Calculated properties

defect chalcopyrite zinc gallium telluride, fluorine dopant on a tellurium site / HSE / (+/-) level relative to the valence band maximum: 1.06 eV / (+/-) level's depth below the conduction band minimum: 0.74 eV
NdEr3S6 [P21/m], Er vacancy, site 2e at 0.44 0.25 0.33 / r2SCAN with HSE06 band edges (remark: further charges may be stable; 4f levels left out) / (+/-) level relative to the valence band maximum: 0.72 eV / (+/-) level's depth below the conduction band minimum: 1.08 eV / (-/3-) level relative to the valence band maximum: 1.02 eV / (-/3-) level's depth below the conduction band minimum: 0.78 eV
Cu2MgSiSe4 [Pmn21], Cr on Mg's site / r2SCAN with HSE06 band edges (remark: further charges may be stable) / (0/-) level relative to the valence band maximum: 1.37 eV / (0/-) level's depth below the conduction band minimum: 0.73 eV
P4ON6 [Pnnm], O vacancy / DD-RSH-CAM (remark: further charges may be stable) / (2+/0) level relative to the valence band maximum: 2.33 eV / (2+/0) level's depth below the conduction band minimum: 5.41 eV / (0/-) level relative to the valence band maximum: 5.16 eV / (0/-) level's depth below the conduction band minimum: 2.57 eV / (-/2-) level relative to the valence band maximum: 5.53 eV / (-/2-) level's depth below the conduction band minimum: 2.20 eV
K2LiAlP2 [Ibam], C on P's site / r2SCAN with HSE06 band edges / (+/0) level relative to the valence band maximum: 0.23 eV / (+/0) level's depth below the conduction band minimum: 2.41 eV / (0/-) level relative to the valence band maximum: 1.12 eV / (0/-) level's depth below the conduction band minimum: 1.53 eV
copper zinc tin sulfide [I-42m], aluminum dopant on a zinc site / HSE / (+/0) level relative to the valence band maximum: 1.14 eV / (+/0) level's depth below the conduction band minimum: 0.02 eV
RuPSe [P21/c], fluorine dopant on a selenium site / HSE / (+/0) level relative to the valence band maximum: 0.14 eV / (+/0) level's depth below the conduction band minimum: 0.68 eV / (0/-) level relative to the valence band maximum: 0.56 eV / (0/-) level's depth below the conduction band minimum: 0.26 eV
hafnium oxysulfide [P213], native hafnium interstitial / r2SCAN with HSE06 band edges (remark: further charges may be stable) / (4+/3+) level relative to the valence band maximum: 1.10 eV / (4+/3+) level's depth below the conduction band minimum: 2.91 eV / (3+/2+) level relative to the valence band maximum: 1.99 eV / (3+/2+) level's depth below the conduction band minimum: 2.02 eV / (2+/+) level relative to the valence band maximum: 2.89 eV / (2+/+) level's depth below the conduction band minimum: 1.12 eV
ordered CdTe0.75S0.25 [Pmn21], sulfur-on-cadmium antisite defect, position 2a, x/a = 0, y/b = 0.83, z/c = 0.46 / DD-RSH-CAM / (2+/+) level relative to the valence band maximum: 0.02 eV / (2+/+) level's depth below the conduction band minimum: 2.03 eV / (+/0) level relative to the valence band maximum: 0.48 eV / (+/0) level's depth below the conduction band minimum: 1.57 eV / (0/2-) level relative to the valence band maximum: 1.40 eV / (0/2-) level's depth below the conduction band minimum: 0.65 eV
hexagonal delafossite copper scandium oxide, scandium monovacancy / HSE / (2-/3-) level relative to the valence band maximum: 0.83 eV / (2-/3-) level's depth below the conduction band minimum: 2.84 eV
diindium triselenide [Imm2], bromine dopant on a selenium site, position 2a, x/a = 0, y/b = 0, z/c = 0.28 / HSE / (+/0) level relative to the valence band maximum: 1.12 eV / (+/0) level's depth below the conduction band minimum: 0.01 eV
ordered Mg0.75Zn0.25O [Pm-3m], aluminum dopant on a zinc site / r2SCAN with HSE06 band edges / (+/0) level relative to the valence band maximum: 4.17 eV / (+/0) level's depth below the conduction band minimum: 0.03 eV
barium trimolybdate [P21/c], native oxygen interstitial / HSE / (+/0) level relative to the valence band maximum: 1.62 eV / (+/0) level's depth below the conduction band minimum: 2.15 eV / (0/2-) level relative to the valence band maximum: 2.99 eV / (0/2-) level's depth below the conduction band minimum: 0.77 eV
Al2Se3 [Cc], F on Se's site, site 4a at 0.14 0.42 0.36 / r2SCAN+rVV10 with HSE06 band edges (remark: further charges may be stable) / (+/-) level relative to the valence band maximum: 2.07 eV / (+/-) level's depth below the conduction band minimum: 0.90 eV
Zn2Te3O8 [C2/c], Li on Zn's site / r2SCAN with HSE06 band edges (remark: further charges may be stable) / (+/-) level relative to the valence band maximum: 1.00 eV / (+/-) level's depth below the conduction band minimum: 3.75 eV
AgMoO2(PO4) [P21/c], interstitial H / r2SCAN with HSE06 band edges (remark: further charges may be stable) / (+/0) level relative to the valence band maximum: 2.00 eV / (+/0) level's depth below the conduction band minimum: 1.35 eV